At the r²SCAN+rVV10 level, PtCoO2(11-20) (R-3m)/Ba2PbO4(001) (I4/mmm) shows a shortest interatomic distance across the interface of 1.80 Å and an interface dipole potential step ΔV of 2.19 eV.
At the r²SCAN+rVV10 level, SiO2(100) (I-42d)/Cu2CdGeTe4(110) (I-42m) shows a shortest interatomic distance across the interface of 1.86 Å.
According to r²SCAN+rVV10, Nb3Ge(100) (Pm-3n)/ZnGa2S4(100) (I-4) has a shortest interatomic distance across the interface of 2.46 Å and an interface dipole potential step ΔV of -2.30 eV.
At the r²SCAN+rVV10 level, MgGeP2(100) (I-42d)/Si3Ge(110) (P-4m2) [diamond structure (100)], coincidence cell 3 shows a shortest interatomic distance across the interface of 2.31 Å.
At the r²SCAN+rVV10 level, ZrW2(100) (Fd-3m)/GaN(11-20) (P6_3mc) shows a shortest interatomic distance across the interface of 2.02 Å and an interface dipole potential step ΔV of -0.00466 eV.
At the r²SCAN+rVV10 level, Y2MoO6(100) (C2/c)/LaAlO3(01-12) (R-3c) shows a shortest interatomic distance across the interface of 2.25 Å and an interface dipole potential step ΔV of 1.66 eV.
According to r²SCAN+rVV10, Cu2SnTe3(010) (Imm2)/Dy2O3(110) (Ia-3) has a shortest interatomic distance across the interface of 1.92 Å and an interface dipole potential step ΔV of 1.32 eV.
At the r²SCAN+rVV10 level, Ga2S3(010) (Cc)/Si(100) (Fd-3m) shows a shortest interatomic distance across the interface of 2.19 Å.
At the r²SCAN+rVV10 level, MgAl2O4(100) (Fd-3m)/Cs2O(10-14) (R-3m) shows a shortest interatomic distance across the interface of 1.71 Å.
At the r²SCAN+rVV10 level, LaRh(001) (Cmcm)/ErAuSn(110) (F-43m), coincidence cell 2 shows a shortest interatomic distance across the interface of 2.69 Å and an interface dipole potential step ΔV of -1.09 eV.
At the r²SCAN+rVV10 level, CoSi(111) (P2_13)/BaAu2O4(100) (I4_1/a) shows a shortest interatomic distance across the interface of 1.62 Å and an interface dipole potential step ΔV of -0.80 eV.
According to r²SCAN+rVV10, SiO2(110) (I-42d)/B4C(010) (Cm) has a shortest interatomic distance across the interface of 1.38 Å.
At the r²SCAN+rVV10 level, HfH2(101) (I4/mmm)/TeO2(101) (P4_12_12) shows a shortest interatomic distance across the interface of 1.91 Å and an interface dipole potential step ΔV of -0.26 eV.
According to r²SCAN+rVV10, Fm-3m CoSi2(111) on R-3m Sb2Te3(0001) has a shortest interatomic distance across the interface of 2.66 Å and an interface dipole potential step ΔV of 0.80 eV.
According to r²SCAN+rVV10, YCo5(0001) (P6/mmm)/Sb2Te3(0001) (R-3m) has a shortest interatomic distance across the interface of 2.53 Å and an interface dipole potential step ΔV of -0.07 eV.
At the r²SCAN+rVV10 level, B13C2(0001) (R-3m)/AlF3(0001) (R-3c) shows a shortest interatomic distance across the interface of 1.42 Å and an interface dipole potential step ΔV of -1.82 eV.
According to r²SCAN+rVV10, Ir(110) (Fm-3m)/Te(10-10) (P3_121) has a shortest interatomic distance across the interface of 2.55 Å and an interface dipole potential step ΔV of 0.359 eV.
At the r²SCAN+rVV10 level, SrMnO3(110) (Pm-3m)/CsH(110) (Fm-3m) shows a shortest interatomic distance across the interface of 1.66 Å.
At the r²SCAN+rVV10 level, Nb3B2(100) (P4/mbm)/ZnTe(110) (F-43m) shows a shortest interatomic distance across the interface of 2.09 Å and an interface dipole potential step ΔV of -0.17 eV.
At the r²SCAN+rVV10 level, Ta2C(01-11) (P-3m1)/CaGa4O7(110) (C2/c), coincidence cell 2 shows a shortest interatomic distance across the interface of 1.83 Å and an interface dipole potential step ΔV of 0.575 eV.
At the r²SCAN+rVV10 level, P4/nmm ThOS(001) on Fd-3m Si(100) shows a shortest interatomic distance across the interface of 2.25 Å and an interface dipole potential step ΔV of -0.364 eV.
According to r²SCAN+rVV10, TaP(103) (I4_1md)/NaInSe2(10-14) (R-3m) has a shortest interatomic distance across the interface of 2.36 Å and an interface dipole potential step ΔV of 1.08 eV.
At the r²SCAN+rVV10 level, Imma BaAg2(011) on P42/mnm MnF2(101) shows a shortest interatomic distance across the interface of 2.64 Å and an interface dipole potential step ΔV of -0.994 eV.
At the r²SCAN+rVV10 level, SiO2(10-10) (P3_221)/Sr3BiN(110) (Pm-3m) shows a shortest interatomic distance across the interface of 1.67 Å and an interface dipole potential step ΔV of 4.86 eV.